Calculated properties

At the GGA-PBEsol level, trigonal HfWN in P3m1 shows a Debye temperature ΘD from the average sound velocity of 416.0 K.